Computed values

| Crystal | Symmetry | Case | Functional | Remark | Result |
|---|---|---|---|---|---|
| Zn4BaGe3 | P4/mmm | - | r²SCAN | - | plasma frequency 3.27 eV; rms Fermi velocity 5.99 ×10⁵ m/s; resistivity times mean free path 30.6 ×10⁻¹⁶ Ω m²; lowest plasma frequency 3.10 eV; highest plasma frequency 3.36 eV; resistivity times mean free path along best axis 30.4 ×10⁻¹⁶ Ω m² |
| Zn5SeS4 | I-4 | - | r²SCAN | - | density 4.40 g/cm³; energy above competing phases 4 meV/atom; cohesive energy 3.12 eV/atom |
| PdNiF4 | P21/c | - | r²SCAN | - | formation energy -1.82 eV/atom |
| Zn5CuNi4 | P4/mmm | - | r²SCAN | - | interband ε2 (0.5 eV) 43; interband ε2 (0.75 eV) 29; interband ε2 (1 eV) 23; interband ε2 (1.25 eV) 20; interband ε2 (1.5 eV) 18; interband ε2 (2 eV) 12 |
| ScNaO2 | P63/mmc | - | HSE | - | theoretical smallest direct gap 6.324 eV |
| Cs2AgUBr6 | I4/m | - | r2SCAN+rVV10 | the magnetic order is undecided | largest atomic moment 2.76 μB; magnetisation 0.10 T; lead of parallel spins over the best other order 0.0 meV per magnetic atom |
| Hf4AsGaN2 | P-6m2 | - | PET-MAD-S 1.6 (machine-learned potential) | - | shear modulus (Hill average) 112.5 GPa; Young's modulus (Hill average) 272.1 GPa; elastic constant C11 280.8 GPa; elastic constant C12 73.49 GPa; elastic constant C13 102.9 GPa; elastic constant C33 285.2 GPa |
| Ga5Cu3Ru | I-4m2 | pressure: 10 GPa | TPSS | doubtful | density of states within about 0.2 eV of the Fermi level 0.407 states/eV per atom |
| 3R-gallium selenide | - | - | r2SCAN+rVV10 shifted to the HSE06 gap | - | theoretical onset above band gap 0.25 eV; onset of direct absorption at 10 per μm 3.52 eV; direct absorption at 589 nm 1.0 per μm; efficiency of an ideal solar cell 0.5 μm thick by direct absorption 17.9 % |
| AuYSrSi3 | Fmmm | - | r²SCAN | - | volume 21.5 Å³/atom |
| lead sesquioxide | R3c | - | G0W0 with spin-orbit coupling | - | theoretical band gap 1.44 eV |
| Ga2InScN4(010) surface | C2/m | 7.8 Å thick film | HSE | - | theoretical smallest direct gap 0.524 eV |
| zincblende manganese telluride | - | temp. 300 K | r2SCAN+rVV10 | - | median free path (heat carriers) 250 nm; median speed (heat carriers) 1.7 km/s; median lifetime (heat carriers) 130 ps |
| amorphous N-Si (42.9 at.% Si, balance N) | - | substitutional Ge on the Si site | HSE | this method missed its lab check in oxides; a learned potential made the glass; only 2 of 6 sites gave a value | standard deviation over sites of the vertical level above valence band (charge -2 to -1) 0.20 eV |
| ZrRh2Zn | Fm-3m | - | GGA-PBEsol | - | density of states within about 0.2 eV of the Fermi level 0.228 states/eV per atom; mean Fermi velocity 4.753 10⁵ m/s; Drude plasma energy (mean over directions) 3.094 eV; resistivity times mean free path, ρλ (mean over directions) 29.36 10⁻¹⁶ Ω m² |
| La2RuGa6 | Fm-3m | 99Ru Mössbauer spectrum | r²SCAN | - | isomer shift against Ru metal (Ru) -0.54 mm/s; quadrupole coupling (Ru) 0.00 mm/s |